Task: estimate the DFT (r2SCAN) result for orthorhombic Tm3Ir [Pnma, #62] (remark: 4f moments left out).
Answer: net moment 0.00 μB/formula unit

Task: estimate the DFT (r2SCAN) result for rhabdophane-type yttrium orthophosphate.
Answer: net magnetic moment 0.00 μB per formula unit

Task: estimate the r2SCAN+rVV10 result for tetragonal K3TcNCl4 [P4/mmm, #123].
Answer: M_tot per f.u. 0.00 Bohr magnetons

Q: What does r2SCAN+rVV10 give for BaCa2P2 [P-3m1]?
A: The total spin moment is 0.00 μB/formula unit.

Task: estimate the r2SCAN+rVV10 result for CsLiPb2Te3 [R3m].
Answer: magnetic moment 0.00 μB per formula unit

Q: What does DFT (r2SCAN) give for HfTaC [R-3m]?
A: The magnetic moment is 0.00 μB per formula unit.

Q: What does DFT (r2SCAN) give for Nb2Fe3Ga [P63/mmc]?
A: The total magnetic moment is 0.00 μB/formula unit.

Task: estimate the DFT (r2SCAN) result for tetragonal KNa2CrO4 [I-42m, #121] (remark: other calculations of this phase find no net moment).
Answer: net moment per formula unit 1.00 μB

Q: What does r2SCAN+U give for orthorhombic In2Cr2F7 [Cmmm, #65]?
A: The total magnetic moment is 0.00 μB per formula unit.

Q: What does MVS give for tetragonal Fe3B (triiron boride) [I-42m, #121]?
A: The total magnetic moment is 7.11 μB/formula unit.

Task: estimate the DFT (r2SCAN) result for Cu4O4F [C2/c].
Answer: magnetic moment 0.00 μB per formula unit

Q: What does vdW-DF give for hexagonal TiCuBi [P6_3/mmc, #194] (remark: another spin order may be lower)?
A: The total spin moment is 1.04 μB/formula unit.